Calculated properties

Zr₂ZnC (space group Cmcm, No. 63) by r2SCAN => volume of the unit cell (16 atoms) 261.8 Å³, volume per atom 16.36 Å³
VSn (space group P1̄, No. 2) by r2SCAN => unit cell volume 301.1 Å³, number of formula units Z 8, volume per atom 18.82 Å³
MnSO₃·H₂O (space group Ama2, No. 40) by r2SCAN+U => unit cell volume (Z = 4) 367.7 Å³
KNaMgTe2 (space group I-4m2) by vdW-DF3-opt1 => unit cell volume (Z = 2) 326.8 Å³
MnCo₂In (space group Fm3̄m, No. 225) by LDA => volume of the unit cell 196.6 Å³, number of formula units Z 4
Mg₂ZnCu₂O₅ (space group Imm2, No. 44) by r2SCAN+rVV10 => unit cell volume 230.3 Å³, number of formula units Z 2
UScC₂ (space group R3̄m, No. 166) by r2SCAN => unit cell volume (hexagonal axes, Z = 3) 173.6 Å³
CoAl2O4 (space group Pnma) by r2SCAN+U+rVV10 => unit-cell volume 276.9 Å³, number of formula units Z 4
Ta2TeS3 (space group P21/m) by r2SCAN => volume of the conventional unit cell 276.1 Å³, number of formula units Z 2
CaAlGa3O7 (space group P1) by PBE => volume of the unit cell 328.9 Å³, number of atoms in the cell 24
TmMg3 (space group R-3m) by PBE => unit-cell volume (hexagonal axes) 1487 Å³, number of formula units Z 15
CuInGeS₄ (space group I4̄, No. 82) by optB88-vdW => cell volume 319.3 Å³, number of atoms in the cell 14, volume per atom 22.81 Å³
scheelite-type LuVO₄ by PBEsol => cell volume 268.3 Å³, number of atoms in the cell 24
InZr2N3 (space group R-3m) by r2SCAN => unit cell volume (hexagonal axes) 261.7 Å³, number of atoms in the cell 18, volume per atom 14.54 Å³
wurtzite InP (space group P6₃mc, No. 186) by GFN1-xTB (tight binding) => conventional cell volume 106.8 Å³, number of atoms in the cell 4
Na₃Cr₂TiTe₆ (space group C2/m, No. 12) by r2SCAN+rVV10 => unit cell volume 630.5 Å³, number of formula units Z 2, volume per atom 26.27 Å³
FeTe (space group P6₃/mmc, No. 194) by PBEsol => unit-cell volume 69.14 Å³, number of atoms in the cell 4
V₂RuGe (space group Ama2, No. 40) by r2SCAN => volume of the unit cell (Z = 4) 212.3 Å³
Sn₃Si₂GeO₁₂ (space group P2, No. 3) by PBE => unit-cell volume 300.3 Å³, number of formula units Z 1, volume per atom 16.68 Å³
ErIrGe₂ (space group Immm, No. 71) by r2SCAN => unit cell volume (32 atoms) 595.5 Å³
BaCoZnAl (space group R3m) by PBEsol => unit cell volume (hexagonal axes, 12 atoms) 264.8 Å³
HfZr₇N₈ (space group C2/m, No. 12) by r2SCAN => conventional cell volume 384.0 Å³, number of formula units Z 2
VTaO4 (space group Cmmm) by MACE-MPA-0 (machine-learned potential) => volume of the unit cell 138.6 Å³, number of formula units Z 2
LiNbRhIn (space group F4̄3m, No. 216) by PBEsol => unit cell volume 246.1 Å³, number of formula units Z 4